{"formula": "tetragonal V2Pt3Zn", "sg": "P4/mmm, No. 123", "xc": "PET-OMAD-S (machine-learned potential)", "lowest optical phonon at the zone centre (negative if imaginary) [cm⁻¹]": 68.17}
{"formula": "crystalline Zr3AlC4 on a-Al2O3, with 7 interfacial O atoms per nm²", "xc": "r2SCAN with HSE06 band edges", "remark": "a learned potential made the glass; doubtful", "hole barrier [eV]": 3.909}
{"formula": "hexagonal ScNb6Sn6", "sg": "P6/mmm, No. 191", "xc": "r²SCAN", "states at Fermi level with spin-orbit coupling [per eV per atom]": 0.20}
{"formula": "ErMg(100)/trigonal La2O3(01-11) interface", "xc": "r2SCAN+rVV10", "remark": "this method failed a lab check: work of separation", "work of separation [J/m²]": 1.65}
{"formula": "Co4B2H", "sg": "I-42m", "case": "double counting: fixed, kelvin: 600", "xc": "PBEsol+DMFT at 600 K with a fixed double counting, paramagnetic", "paramagnet's gap by DMFT [eV]": 0.0, "mass enhancement by DMFT": 1.70, "electronic heat capacity coefficient γ by DMFT, per formula unit [mJ/(mol K²)]": 40.7, "paramagnet's largest lasting local moment along one axis by DMFT [μB]": 0.40, "largest instantaneous local moment along one axis by DMFT [μB]": 1.47}
{"formula": "CaLaCuTe2Se", "sg": "Cmcm", "xc": "r2SCAN+rVV10", "electron mass (along a) [m_e]": 0.39, "electron mass (along c) [m_e]": 1.1, "electron mass (along b) [m_e]": 1.2}
{"formula": "monoclinic Pd5Ge", "sg": "C2/m, No. 12", "xc": "r²SCAN", "elastic constant (C44) [GPa]": 69.6, "elastic constant (C55) [GPa]": 51.3, "elastic constant (C66) [GPa]": 24.9, "elastic constant (C15) [GPa]": 29.1, "elastic constant (C25) [GPa]": 11.5, "elastic constant (C35) [GPa]": -37.9}
{"formula": "hexagonal Hf3Cu4Si2", "sg": "P-62m, No. 189", "xc": "r²SCAN", "highest phonon energy [meV]": 48}
{"formula": "TaB/α-Ga2O3(11-20) metal-semiconductor junction", "xc": "r2SCAN with HSE06 band edges", "remark": "this method failed its lab check", "electron barrier [eV]": 0.15, "hole barrier [eV]": 4.47}
{"formula": "hexagonal Mo9Se11", "sg": "P63/m, No. 176", "xc": "HSE", "calculated band gap [eV]": 0.00}
{"formula": "Ca2HoTaO6", "sg": "P21/c", "xc": "r²SCAN", "remark": "4f levels left out", "gap slope with pressure [meV/GPa]": 11.5, "calculated gap slope with log volume [eV]": -1.79, "calculated least direct gap slope with log volume [eV]": -1.59, "hydrostatic bulk modulus [GPa]": 157}
{"formula": "CuInxSc1−xO2 (x = 0.9)", "sg": "R-3m, No. 166", "case": "random solid solution", "xc": "r²SCAN", "volume [Å³/atom]": 13.6}